Co3IrSi8 [Cmmm, orthorhombic]
functional: GFN1-xTB (tight binding)
cell volume: 345.0 Å³
number of atoms in the cell: 24
volume per atom: 14.37 Å³

hcp Au
functional: PBEsol
cell volume: 34.04 Å³
number of atoms in the cell: 2